When Ti2NbSn (Ama2) is calculated with r²SCAN, the volume of the unit cell (16 atoms) is 290.1 Å³. When Ca3PCl3 (Pm-3m) is calculated with LC-ωPBE, the cell volume (Z = 1) is 183.8 Å³.